Simulation summary

## BaSrPtAg (F-43m)
DFT-r2SCAN results
interband ε2 (3 eV): 9.2
interband ε2 (5 eV): 3.0

## PbZn5Te6 (P3m1)
DFT-PBEsol results
energy of formation: -0.3 eV/atom

## MgO, N_i diffusion, q=-1
CCSD(T) embedded in RPA+ results
remark: this method missed its lab check
migration barrier (in all three dimensions): 1.35 eV

## GaZr2MoN5 (P3)
DFT-r2SCAN results
energy of formation: -1.1 eV/atom

## NiV3C (P21/m, no. 11)
DFT-r2SCAN results
magnetisation: 0.044 T
spin polarisation at Fermi level: -5 %

## Cs2Al2CH2Te3 (P2/c, no. 13)
DFT-r2SCAN results
bulk modulus: 16 GPa

## Ru5V4Zr(110) (P4/mmm, no. 123), slab thickness = 4.2 Å
GAM results
remark: doubtful
density of states within about 0.2 eV of the Fermi level: 1.197 states/eV per atom

## Mn4YLa3Si4 (P4mm, no. 99)
DFT-r2SCAN results
states at the Fermi level: 0.27 per eV per atom

## AuLaAs (P63/mmc, no. 194)
DFT-r2SCAN results
mean Bader charge (La): 1.66 e
mean Bader charge (Au): -0.81 e
mean Bader charge (As): -0.85 e

## EuNaCl4 (P2/c, no. 13)
r2SCAN+rVV10 results
volume: 27 Å³/atom

## TiW3(PO4)6 (P1)
r2SCAN+U results
shear modulus: 37.2 GPa
Young's modulus: 90.1 GPa
Poisson ratio: 0.21
density: 4.14 g/cm³
hydrostatic bulk modulus: 50.7 GPa
universal anisotropy index: 2.7

## C4H6DyFO6 (C2/m), (001) surface, ending in 2 H over O and 2 O
r2SCAN+rVV10 results
surface energy: 0.3 J/m2